compound	space group	method	remark	result	expt.
K<sub>2</sub>GeAs<sub>2</sub>	Ibam	r2SCAN	-	crystal density 3.23 g/cc; energy above the convex hull of competing phases -30 meV/atom; cohesive energy 2.78 eV/atom	-
W<sub>5</sub>Si<sub>2</sub>	P4/nmm	r2SCAN	-	crystal density 15.59 g/cc; energy above the convex hull of competing phases 4 meV/atom; cohesive energy 7.16 eV/atom; DOS at the Fermi level 0.22 per eV per atom	-
K<sub>2</sub>Ba<sub>2</sub>GaGe<sub>2</sub>	Pmmn	r2SCAN	-	crystal density 3.32 g/cc; energy above the convex hull of competing phases 22 meV/atom; cohesive energy 2.80 eV/atom; DOS at the Fermi level 0.42 per eV per atom	-
Ir2Si	Pnma	r2SCAN	-	crystal density 16.98 g/cc; energy above the convex hull of competing phases 75 meV/atom; cohesive energy 6.80 eV/atom; DOS at the Fermi level 0.45 per eV per atom	density 17.066 g/cm³ (X-ray)
BaHgBi	P3m1	r2SCAN	-	crystal density 8.34 g/cc; energy above the convex hull of competing phases 65 meV/atom; cohesive energy 2.32 eV/atom; DOS at the Fermi level 0.65 per eV per atom	-
LiAu<sub>2</sub>	Fd-3m	r2SCAN	-	crystal density 11.57 g/cc; mean nearest-neighbor separation 2.887 Å; a-axis length 7.721 Å; average bond length from Au to its 6 closest atoms 2.730 Å	-
Sc<sub>4</sub>TaRu<sub>5</sub>	P4/mmm	r2SCAN	-	crystal density 8.90 g/cc; energy above the convex hull of competing phases 18 meV/atom; cohesive energy 6.18 eV/atom; DOS at the Fermi level 0.49 per eV per atom	-
W<sub>3</sub>Mo	Cmcm	r2SCAN	-	crystal density 16.97 g/cc; mean nearest-neighbor separation 2.738 Å; a-axis length 6.331 Å; unit-cell parameter b 8.957 Å; lattice constant c 4.470 Å; mean radius of the first coordination shell around the tungsten site 2.825 Å	-
La<sub>4</sub>ZrN<sub>4</sub>	R-3m	r2SCAN+rVV10	elastically unstable	crystal density 6.90 g/cc	-
a-ZnO-MgO-Ga<sub>2</sub>O<sub>3</sub>-In<sub>2</sub>O<sub>3</sub> (19.5 mol% MgO, 9.2 mol% Ga<sub>2</sub>O<sub>3</sub> and 5.7 mol% In<sub>2</sub>O<sub>3</sub>, balance ZnO)	-	r2SCAN+rVV10	a learned potential made the glass	mass per unit volume 5.254 g/cc; tensile modulus 103.469 GPa; average cation coordination number 4.423; average bond length 1.997 Å; energy of formation from the elements -1.864 eV/atom	-
BiAsS<sub>3</sub>	Pnma	r2SCAN+rVV10	-	crystal density 5.09 g/cc	-
Fe<sub>81</sub>P<sub>19</sub> amorphous alloy	-	r2SCAN	a learned potential made the glass	mass per unit volume 7.157 g/cc; energy of formation from the elements -0.096 eV/atom	-
InAl<sub>4</sub>AsPSb<sub>3</sub>	Cm	HSE06	-	crystal density 4.284 g/cc; mean nearest-neighbor separation 2.536 Å; a-axis length 13.99 Å; unit-cell parameter b 4.241 Å; lattice constant c 10.40 Å; conventional-cell β 119.4 °	-
Ca<sub>4</sub>Pb<sub>4</sub>Mg<sub>4</sub>W<sub>3</sub>TeO<sub>24</sub>	P1	r2SCAN+rVV10	-	crystal density 7.38 g/cc; energy above the convex hull of competing phases 19 meV/atom; cohesive energy 5.59 eV/atom	-
Ba<sub>2</sub>Pd<sub>4</sub>InBi<sub>3</sub>	P-4m2	r2SCAN+rVV10	-	crystal density 9.39 g/cc	-
TiP-type ZrAs	P63/mmc	r2SCAN	-	crystal density 6.73 g/cc; energy above the convex hull of competing phases -221 meV/atom; cohesive energy 5.61 eV/atom; DOS at the Fermi level 0.34 per eV per atom	-
KBiTi2O6	Amm2	r2SCAN	-	crystal density 5.92 g/cc; cohesive energy 5.62 eV/atom	K0.5Bi0.5TiO3 (alloy, tetragonal, P4mm): density 5.77 g/cm³ (ceramic, 298 K, X-ray density, powder XRD Rietveld)
amorphous Si51Al30La19 oxynitride with 39% N	-	a learned potential	-	density (d) 3.708 g/cc; number density of atoms 77.458 atoms/nm³; average cation coordination number 4.676	-
Mn1 N4 Ni1 Ti2	I4̄m2, No. 119	r2SCAN	-	crystal density 5.90 g/cc; energy above the convex hull of competing phases 72 meV/atom; cohesive energy 5.62 eV/atom; DOS at the Fermi level 0.35 per eV per atom	-
BiSeI	P3m1	rev-vdW-DF2	-	crystal density 6.63 g/cc; energy above the convex hull of competing phases -12 meV/atom	BiSeI (Pnma): density 7.16 g/cm³ (298 K, X-ray)
AlAsO<sub>4</sub>	I-4	r2SCAN+rVV10	-	crystal density 2.92 g/cc; energy above the convex hull of competing phases 62 meV/atom; cohesive energy 5.21 eV/atom	AlAsO4 (P3121): density 3.25 g/cm³
Cu<sub>3</sub>Pb	I4/mmm	r2SCAN	-	crystal density 10.91 g/cc; mean nearest-neighbor separation 2.758 Å; a-axis length 3.984 Å; lattice constant c 7.628 Å; min. NN distance for Pb 2.758 Å	-
ZnAl<sub>10</sub>O<sub>16</sub>	R3m	r2SCAN	-	crystal density 3.92 g/cc; energy above the convex hull of competing phases 29 meV/atom; cohesive energy 6.24 eV/atom	-
Mg2ZnCdSe4	Cm	r2SCAN	-	crystal density 4.333 g/cc; mean nearest-neighbor separation 2.524 Å; a-axis length 13.92 Å; unit-cell parameter b 4.183 Å; lattice constant c 7.249 Å; conventional-cell β 100.0 °	-